Computed values

AgIn$_2$GaSn [P4/nmm]; r²SCAN; unit cell volume (Z = 2) 232.0 Å³
CsTiSSe [Pmm2]; PBE; conventional cell volume 136.1 Å³; number of formula units Z 1
Pb2Zn2STe2Se [Pm]; r²SCAN; cell volume V 234.3 Å³; number of formula units Z 1
NaH$_2$I [P2$_1$/m]; SCAN+rVV10; unit cell volume 185.8 Å³; number of atoms in the cell 8
CdCrSSe [R3m]; SevenNet-0 (machine-learned potential) (remark: doubtful: it relaxed to a cell whose proportions differ from the given one's by over 8%); unit-cell volume (hexagonal axes) 241.8 Å³; number of formula units Z 3
carbon dioxide [P4$_2$/mnm]; rVV10 (remark: doubtful: two programs disagree under rVV10); unit cell volume 83.74 Å³; number of formula units Z 2
PbSrHfTiO$_6$ [F$\bar{4}$3m]; WC; unit cell volume 517.1 Å³; number of atoms in the cell 40
Ni$_5$RuAl$_6$ [Cmmm]; PBEsol; unit cell volume 288.0 Å³; number of atoms in the cell 24; volume per atom 12.00 Å³
CaZn$_3$W$_4$O$_{16}$ [P2]; r²SCAN; cell volume 274.9 Å³; number of formula units Z 1; volume per atom 11.46 Å³
NaAlS$_2$ [I$\bar{4}$2d]; r2SCAN+rVV10; unit cell volume 353.6 Å³; number of formula units Z 4
Cu$_2$MnHfS$_4$ [P2$_1$/m]; r2SCAN+rVV10; unit cell volume 297.8 Å³; number of formula units Z 2; volume per atom 18.61 Å³
Y$_5$SeS$_4$ [I4/m]; r²SCAN; cell volume 433.2 Å³; number of formula units Z 2
PbSrZrSnO6 [P4/mmm]; SevenNet-0 (machine-learned potential); cell volume V (20 atoms) 288.1 Å³
Ba$_3$In$_2$As$_3$P [C2]; r²SCAN; cell volume V (36 atoms) 1154 Å³
Au$_5$HgSbO$_6$ [P$\bar{3}$1c]; SevenNet-0 (machine-learned potential); conventional cell volume (26 atoms) 399.7 Å³; volume per atom 15.37 Å³
monoclinic Rb$_2$KYF$_6$; r²SCAN; unit-cell volume 394.8 Å³; number of atoms in the cell 20; volume per atom 19.74 Å³